DFT (r2SCAN) run on YCu9Ga2 in I4_1/amd finished: optical absorption per unit volume of a small spherical particle in water between 400 and 700 nm = 23 μm²/μm³, optical absorption per unit volume of a small spherical particle in water between 700 and 1350 nm = 2.5 μm²/μm³
HSE06 with spin–orbit coupling run on MgAu2F8 in P2_1/c, electron transport finished: largest ratio of power factor to scattering time at 300 K = 22 ×10¹⁰ W/(m K² s), largest ratio of power factor to scattering time at 600 K = 34 ×10¹⁰ W/(m K² s), largest ratio of power factor to scattering time at 900 K = 38 ×10¹⁰ W/(m K² s)
r2SCAN with spin–orbit coupling run on Hf2Pt2AlSb in I-42d (remark: The undoped crystal's own electrons and holes change the coefficient by 10 μV/K or more up to 10¹⁸ per cm³ at 900 K, and the second set's often at heavier doping and lower temperature too. Those values hang on the gap, and on giving electrons and holes the same relaxation time. HSE06 gives these bands a gap of 1.24 eV) finished: undoped thermopower at 600 K with ∇T along a = -172 μV/K, undoped thermopower at 900 K with ∇T along a = -183 μV/K, undoped c-axis Seebeck coefficient at 600 K = -149 μV/K, undoped c-axis Seebeck coefficient at 900 K = -137 μV/K
hybrid DFT (HSE06) run on Ra2CrTaO6 in Fm-3m finished: calculated bandgap = 4.12 eV
DFT (r2SCAN) run on Y2ZrN3 in C2/m finished: total magnetic moment per atom = 0.00 Bohr magnetons per atom
DFT (r2SCAN) run on Zr5Sn in Cmmm finished: C44 = 49.5 GPa, C55 = 83.9 GPa, C66 = 46.5 GPa
DFT (r2SCAN) run on SnSi3 in P2_1/c finished: mass density = 3.49 g/cc, formation energy with respect to competing phases = 71 meV atom⁻¹, cohesive energy = 4.24 eV/atom, electronic density of states at the Fermi level N(E_F) = 0.09 per eV per atom
DFT (r2SCAN) run on α-Si3N4 in P31c finished: ordinary refractive index = 2.008, n (E ∥ c) = 1.996; vs measured: refractive index = 2.05 (α, at 589 nm, in the basal plane), refractive index = 2.02 (α, single crystal, at 589 nm, along c, immersion)
r2SCAN+rVV10 run on La4NSe2S in P2/m finished: reflectance at 450 nm = 17 %, reflectance at 550 nm = 8 %, reflectance at 633 nm = 33 %, reflectance at 650 nm = 40 %
r2SCAN+rVV10 run on Rb2MnZrSe4 in Fddd finished: main component V_zz of the EFG tensor at Se = 7.83 ×10²¹ V/m², Se-site field-gradient asymmetry parameter = 0.63
DFT (r2SCAN) run on YRh2Pt5Al4 in I4/mmm finished: formation energy = -1.14 eV/atom
r2SCAN+rVV10 run on Bi3Se4 in R-3m finished: interband contribution to ε_2 at 3 eV = 31, interband contribution to ε_2 at 5 eV = 3.3
DFT (r2SCAN) run on LiHf3N4 in I4/mmm, (100) facet finished: surface energy = 1.38 J m⁻²
MS1 run on Ba2IrH5 in I4mm finished: calculated E_g^dir = 0.431 eV
hybrid DFT (HSE06) run on calcium pyrovanadate in C2/m, Ni atom occupying a vanadium lattice site finished: double acceptor level (1-/2-) above E_v = 2.27 eV, double acceptor level (1-/2-) below E_c = 2.51 eV, triple acceptor level (2-/3-) above E_v = 4.30 eV, triple acceptor level (2-/3-) below E_c = 0.48 eV
HSE06 with spin–orbit coupling run on CaCuScTe3 in P21/m, electrons finished: largest ratio of power factor to scattering time at 300 K = 5.8 ×10¹⁰ W/(m K² s), largest ratio of power factor to scattering time at 600 K = 11 ×10¹⁰ W/(m K² s), largest ratio of power factor to scattering time at 900 K = 17 ×10¹⁰ W/(m K² s)
DFT (r2SCAN) run on LaMg11Pd in C2/m finished: Bader volume averaged over La sites = 29.3 Å3, Bader volume averaged over Mg sites = 15.1 Å3, Bader volume averaged over Pd sites = 69.5 Å3
r2SCAN+rVV10 run on Mn3Pd7 in Cmmm finished: volume per atom = 14.6 Å³/atom
DFT (r2SCAN) run on FeNi3 in Pmmm finished: maximum ρλ over the transport axes = 10.7 ×10⁻¹⁶ Ω m², charge-current spin polarization P_j = 56 %
DFT (r2SCAN) run on AcSnRuO6 in P-31c finished: shortest Ru–O bond length = 1.96 Å, shortest Sn–O bond length = 2.07 Å, shortest Ac–O bond length = 2.54 Å
DFT (r2SCAN) run on Ac2BiIrO8 in P-1, absolute temperature 300 K finished: κ_ph ∥ a = 3.8 W m-1 K-1, κ_L,b = 6.4 W m-1 K-1, κ_ph ∥ c = 8.5 W m-1 K-1
DFT (r2SCAN) run on Nb5N6 in P6_3/mcm, neutral vacancy on the Nb sublattice, 4d position, fractional coordinates 1/3, 2/3, 0, niobium-rich environment finished: defect formation enthalpy ΔH_f = 1.42 eV
PET-MAD-S 1.6 (machine-learned potential) run on Zr4CN3 in R-3m, external pressure of 3 GPa finished: minimum optical phonon frequency ω_min at the Γ point (imaginary modes negative) = 118.4 cm⁻¹
r2SCAN with HSE06 band edges run on MgSi2B12 in Pnma, C atom occupying a Si lattice site, 4c site at fractional coordinates (0.08, 0.25, 0.87), growth optimized for forming this defect finished: defect formation energy with E_F halfway between the VBM and CBM = 1.76 eV